DFT results

crystal, functional, remark, hole barrier height [eV]
AuMo/a-Al2O3 stack, r²SCAN with HSE06 band edges, a learned potential made the glass; doubtful, 3.91